Task: estimate the RPA result for Ta in #229 (geometry optimized with r2SCAN).
Answer: bulk modulus K 200 GPa
Experimentally, Ta (Im-3m) has a bulk modulus of 193 GPa.

Q: What does r²SCAN+U give for MnVSbO6 in Pbcn (at 300 K)?
A: The median speed of heat-carrying phonons along the highest-κ direction is 3.1 km/s and the median τph (heat carriers, highest-κ direction) is 10 ps.

Q: What does r²SCAN+rVV10 give for CmSeBr in #14?
A: The V/N is 29.4 Å³/atom.

Q: What does r²SCAN give for Mg7CuO8 in #123?
A: The DOS within ~0.4 eV of EF is 0.135 states/eV per atom.

Q: What does HSE give for Ba2V3(PF6)F18 in #155?
A: The calculated minimum direct energy gap is 5.05 eV, the density is 1.77 g/cm³ and the formation energy with respect to competing phases is 14 meV atom⁻¹.

Q: What does r²SCAN+rVV10 with HSE06 band edges give for Mg_Mo in molybdenite (MoS2) in #194 (remark: further charges may be stable)?
A: The zero-phonon transition energy for hole capture by the q = -2 defect is 0.88 eV, the Franck-Condon shift dFC for capture of a hole by a center of charge -2 is 0.03 eV, the Eem (radiative h⁺ capture, initial charge -2) is 0.85 eV and the photoluminescence linewidth at 300 K for recombination of a valence-band hole with the defect in charge state -2 is 0.10 eV.

Q: What does HSE give for Cd5HgSe3Te3 in #156?
A: The effective mass of electrons is 0.08 m_e.

Task: estimate the r²SCAN result for K3Ag2HP4O14 in #2.
Answer: V/N 14.7 Å³/atom

Q: What does r²SCAN + SOC give for holes in BiO2 in C2/c?
A: The S (900 K, doping 1e+18 cm⁻³) is 828 uV/K, the S (900 K, doping 1e+19 cm⁻³) is 635 uV/K, the S (900 K, doping 1e+20 cm⁻³) is 437 uV/K and the S (900 K, doping 1e+21 cm⁻³) is 238 uV/K.

Q: What does r²SCAN give for HfPdNiAl in P63mc?
A: The density is 9.931 g/cm³, the average nearest-neighbor distance is 2.560 Å, the lattice constant a is 4.157 Å, the unit-cell edge length c is 8.281 Å and the shortest interatomic distance involving Pd is 2.541 Å.

Task: estimate the r²SCAN result for the CsYFe4As4 (001) surface in #123.
Answer: surface formation energy 0.32 J/m2

Task: estimate the r²SCAN+rVV10 result for Sb2S3 in #12.
Answer: bulk modulus K 15 GPa
Measurements on Sb2S3 (Pnma) find a bulk modulus of 26.9 GPa.

Q: What does r²SCAN+rVV10 give for As2Se2S in #2?
A: The E above hull is 97 meV atom⁻¹, the atomization energy per atom is 2.98 eV per atom and the density is 4.26 g/cm³.

Q: What does r²SCAN with HSE06 band edges give for Zn_Mg in MgP2O6 in #15 (4c site (0.25, 0.25, 0), most favorable growth conditions for this defect)?
A: The midgap formation energy is 0.10 eV.

Q: What does r²SCAN give for Fe3Pt12Cu in #123?
A: The electric field gradient Vzz at Cu is 1.10 ×10²¹ V/m², the EFG asymmetry parameter η at the Cu site is 0.00, the modulus of the copper nuclear quadrupole coupling e²Qq/h is 5.86 MHz and the highest Cu NQR frequency is 2.93 MHz.

Task: estimate the r²SCAN + SOC result for electrons as charge carriers in 3R-CuAlO2.
Answer: S (300 K, doping 1e+18 cm⁻³) -477 uV/K, S (300 K, doping 1e+19 cm⁻³) -282 uV/K, S (300 K, doping 1e+20 cm⁻³) -113 uV/K and S (300 K, doping 1e+21 cm⁻³) -32 uV/K